According to r²SCAN+rVV10, Br5 Cd1 K1 Rb2 (space group I4/mcm, tetragonal) has a nearest neighbours (Cd–Br) of 2.58 Å, a nearest neighbours (Rb–Br) of 3.32 Å and a nearest neighbours (K–Br) of 3.69 Å.
At the r²SCAN level, the 99Ru Mössbauer parameters of Al1 Ru2 Sc8 (space group Imm2, orthorhombic) shows an isomer shift against Ru metal (Ru) of 0.16 mm/s, a quadrupole coupling (Ru) of 0.60 mm/s, a field gradient Vzz (Ru) of 7.77 ×10²¹ V/m² and a field gradient's asymmetry (Ru) of 0.70.
At the r²SCAN+rVV10 level, S4 Tl4 Zr1 (space group P-1, triclinic) shows a shear modulus of 16.2 GPa, a Young's modulus of 40.8 GPa, a Poisson ratio of 0.26, a density of 7.27 g/cm³, a hydrostatic bulk modulus of 28.0 GPa and a universal anisotropy index of 1.1.
According to r²SCAN, La2 O6 W1 (space group C2/c, monoclinic) has a calculated least direct gap of 3.47 eV and a calculated band gap with spin-orbit coupling of 3.37 eV.
According to PET-OMAD-S (machine-learned potential), SrPdTe (space group I41md) has a bulk modulus of 60 GPa.
At the r²SCAN level, Zn2SnSiN4 (space group Pmn21) shows a rms displacement along one axis at 0 K (Zn) of 0.040 Å, a rms displacement along one axis at 0 K (Sn) of 0.031 Å, a rms displacement along one axis at 0 K (Si) of 0.039 Å and a rms displacement along one axis at 0 K (N) of 0.050 Å.
According to r²SCAN+U, As2 Mn1 O6 (space group P-31m, trigonal) (T/K = 600) has a median speed (heat carriers along the best direction) of 2.9 km/s and a median lifetime (heat carriers along the best direction) of 3.7 ps.
According to r²SCAN, the (11-21) surface of Au2 Ga2 Sb1 (space group P-3m1, trigonal) (remark: perhaps lowered by a distortion) has a surface energy of 0.3 J/m2.
At the r²SCAN+SOC level, electrons in the conduction band of Ca3 Ga4 O9 (space group Cmm2, orthorhombic) shows a Seebeck coefficient at 900 K (doping 1e+18 per cm³) of -513 μV/K, a Seebeck coefficient at 900 K (doping 1e+19 per cm³) of -317 μV/K and a Seebeck coefficient at 900 K (doping 1e+20 per cm³) of -139 μV/K.
At the DD-r²SCANH level, Al3 As6 Ga2 In1 (space group P3m1, trigonal) shows a calculated smallest direct gap of 1.514 eV.
According to r²SCAN+U, O4 Sm1 U1 (space group R-3m, rhombohedral) has a sizes of spin moments without 4f moments (with spin-orbit coupling, U) of 0.83 μB.
At the r²SCAN+U level, Ac2Cu2O5 (space group Pbam) shows a formation energy of -2.4 eV/atom.
At the LDA level, Bi1 O3 Sc1 (space group R3c, rhombohedral) (remark: doubtful: it includes the strain energy of another functional's geometry) shows a formation energy of -2.7 eV/atom.
At the r²SCAN level, YNiRuIrPdZn (space group Cm) (remark: the magnetic order is undecided) shows a largest atomic moment of 0.32 μB, a magnetisation of 0.01 T, a size of the spin polarisation at Fermi level of 1 % and a lead of parallel spins over the best other order of 0.0 meV per magnetic atom.
According to r²SCAN, Ni1 Sb2 U1 (space group P4/nmm, tetragonal) has a wavelength (dip in reflectance) of 530 nm and a reflectance (dip in reflectance) of 44 %.
At the r²SCAN level, Rh2PdIn4 (space group I4/mmm) shows an interband ε2 (3 eV) of 10 and an interband ε2 (5 eV) of 8.9.
At the r²SCAN level, Ag1 La1 O8 Se2 (space group P-3m1, trigonal) shows a field gradient Vzz (Se) of -7.69 ×10²¹ V/m² and a field gradient's asymmetry (Se) of 0.00.
According to r²SCAN, Ag2 O7 V2 (space group C2/m, monoclinic) (remark: With all its spins parallel, the crystal lies 29 meV per spin above this order in r2SCAN, which is far less than in the model. So its spins don't follow the model, and none of these values can be relied on) has a Neel temperature of 97 K, a mean field temperature of 234 K, a Curie Weiss temperature of -224 K, a magnon bandwidth of 188 meV, a fastest magnon speed of 100 km/s and a slowest magnon speed of 18 km/s.
According to r²SCAN+SOC, hole transport in ordered Ba1.5Ca0.5Ge (space group Ibam, orthorhombic) (remark: The undoped crystal's own electrons and holes change the coefficient by 10 μV/K or more up to 10¹⁸ per cm³ at 300 K, up to 10¹⁹ at 600 K and up to 10²⁰ at 900 K, and the second set's often at heavier doping and lower temperature too. Those values, of which some even have their sign reversed, hang on the gap, and on giving electrons and holes the same relaxation time. r2SCAN usually makes a gap too narrow. HSE06 gives these bands a gap of 0.33 eV) has a highest power factor over relaxation time (300 K) of 6.1 ×10¹⁰ W/(m K² s), a highest power factor over relaxation time (600 K) of 16 ×10¹⁰ W/(m K² s) and a highest power factor over relaxation time (900 K) of 23 ×10¹⁰ W/(m K² s).
At the r²SCAN level, In2 Ta1 Ti1 (space group P4/mmm, tetragonal) shows a states at the Fermi level per eV per atom of its element (Ti 3d) of 1.00, a states at the Fermi level per eV per atom of its element (Ta 5d) of 0.53, a states at the Fermi level per eV per atom of its element (In 5s) of 0.009 and a states at the Fermi level per eV per atom of its element (In 5p) of 0.098.
At the HSE06+SOC level, Ge0.25Si0.75/Ge0.59375Si0.40625, (001) orientation, at the in-plane lattice constant of Si0.25Ge0.75 shows an electron barrier from the first layer into the second of 0.329 eV, a hole barrier from the first layer into the second of -0.173 eV, a calculated first layer's gap of 0.704 eV and a calculated second layer's gap of 0.860 eV.
According to r²SCAN+rVV10, a tetragonal BaNb4O6 (001)/tetragonal LaOF (001) junction has a shortest distance across of 2.10 Å and an interface dipole of -1.46 eV.
At the r²SCAN+rVV10 level, As1 Na1 Te2 (space group C2, monoclinic) shows a mass that the first step gives off as Te of 54.2 %.
At the r²SCAN level, In1 Pd8 Sr3 (space group R3m, rhombohedral) shows a formation energy of -0.6 eV/atom.